Task: estimate the r²SCAN+U result for Sr2CoWO6 [P21/c].
Answer: density 6.83 g/cc and energy relative to competing phases -39 meV per atom

Q: What does VASP (PBE) give for As-doped Al30Ga6N36?
A: The defect level (VBM = 0) is 0.6050 eV, the hole capture barrier ΔEb is 0.0675 eV, the DLTS peak temperature Tm is 306 K and the radiative capture coefficient for electrons is 6.15 10⁻¹³ cm³/s.

Task: estimate the r2SCAN result for half-Heusler TiCoAs [F-43m, No. 216].
Answer: density 7.00 g/cc, energy relative to competing phases -153 meV per atom and cohesive energy 4.95 eV/atom

Task: estimate the r2SCAN result for K3Ag3Sb2 [R-3m, No. 166].
Answer: magnetic moment per atom 0.00 μB per atom